compound & space group & functional & result \\
\hline
Zn$_{2}$Si$_{2}$PSb$_{2}$As & C2 & PBEsol & conventional cell volume 374.5 Å³; number of atoms in the cell 16 \\
Ba$_{3}$Sn$_{2}$ & P4$_{3}$2$_{1}$2 & PET-OMAD-S (machine-learned potential) & conventional cell volume 763.8 Å³; number of formula units Z 4 \\
Pb$_{4}$FeSb$_{6}$S$_{14}$ & P2$_{1}$/c & AM05 & conventional cell volume (Z = 2) 1153 Å³ \\
Ag3NbS2Te2 & Cmm2 & PBEsol & conventional cell volume (Z = 2) 453.4 Å³ \\